{"formula": "HgCdMg2Se4", "sg": "Pm", "case": "ε_biax = +1% in the (100) plane", "xc": "DD-RSH-CAM", "calculated smallest direct gap [eV]": 2.293}
{"formula": "baddeleyite-type hafnium dioxide", "case": "fluorine-nitrogen pair (F_O–N_O)", "xc": "DFT-HSE06", "remark": "F_O–N_O(+6) may not be converged", "net spin moment (charge +6) [μB]": 0}
{"formula": "CoSr3N3", "sg": "P6_3/m", "xc": "DFT-r2SCAN", "volume [Å³ per atom]": 18.9}
{"formula": "Sr2Mg2Sb3", "sg": "C2/m", "xc": "r²SCAN+rVV10", "lattice thermal conductivity in its best direction at 300 K by the Boltzmann equation in r2SCAN [W/(m K)]": 2.64}
{"formula": "Sn3Se2Te4", "sg": "P-3m1", "case": "with the lattice vectors of Zr3Se2Te4", "xc": "rVV10", "lowest optical phonon at the zone centre (negative if imaginary) [cm⁻¹]": 19.49}
{"formula": "CuAlSe1.5Te0.5", "sg": "I-42d", "case": "statistically disordered mixed crystal", "xc": "r²SCAN+rVV10", "mixing energy [meV/atom]": 16.1, "interaction parameter [eV per shared site]": 0.172, "density [g/cm³]": 4.99, "volume above Vegard's law [%]": 0.0}
{"formula": "Cs3Ho2Br9", "sg": "R-3c", "xc": "DFT-HSE06", "remark": "4f levels left out", "calculated least direct gap [eV]": 5.21}
{"formula": "chalcopyrite CuBS2", "case": "holes", "xc": "r²SCAN + spin-orbit coupling", "highest power factor over relaxation time (300 K) [×10¹⁰ W/(m K² s)]": 25, "highest power factor over relaxation time (600 K) [×10¹⁰ W/(m K² s)]": 52, "highest power factor over relaxation time (900 K) [×10¹⁰ W/(m K² s)]": 63}
{"formula": "BaPdAuBi2", "sg": "P21/m", "xc": "r²SCAN+rVV10", "interband ε2 (3 eV)": 9.9, "interband ε2 (5 eV)": 6.5}
{"formula": "HfSn2PtS8", "sg": "P3m1", "xc": "G0W0+BSE", "median energy of the optical transitions [eV]": 4.760}
{"formula": "P42/mnm MgF2(100) on P3121 GeO2(10-11)", "xc": "r²SCAN+rVV10", "shortest distance across [Å]": 1.77}
{"formula": "Mg2TlCs2F7", "sg": "I4/mmm", "xc": "DFT-r2SCAN", "distance to the next valence band [eV]": 1.75}
{"formula": "tetragonal TlS", "sg": "I4/mcm", "xc": "r²SCAN+rVV10", "shear modulus [GPa]": 15, "Young's modulus [GPa]": 40}
{"formula": "CaMgSi (calcium magnesium silicide)", "sg": "P2_1/m", "xc": "DFT-r2SCAN", "energy above hull [meV/atom]": 8, "cohesive energy [eV/atom]": 3.32, "density [g/cm³]": 2.25}
{"formula": "SnLa2S5", "sg": "Pbam", "case": "magnesium atom occupying a lanthanum lattice site (Mg_La), under the most favorable growth conditions for the defect", "xc": "r²SCAN with HSE06 band edges", "formation energy with Fermi level at valence band top (charge +1) [eV]": 1.88, "formation energy with Fermi level at valence band top (charge 0) [eV]": 1.47, "formation energy with Fermi level at valence band top (charge -1) [eV]": 1.48}
{"formula": "H3O4SCl", "sg": "Pnma", "xc": "r²SCAN+rVV10", "mean electron mass [electron masses]": 1.70}